Simulation summary

Zr3Co2Ir (space group Cmmm, #65)
functional: r2SCAN meta-GGA
energy above the ground-state hull: 0.0 meV per atom
E_coh: 6.15 eV/atom
DOS at E_F: 0.60 per eV per atom
unrenormalized Sommerfeld coefficient γ_0: 8.52 mJ/(mol K²)
crystallographic density D_x: 9.47 g cm⁻³
E_form (SOC): -0.545 eV/atom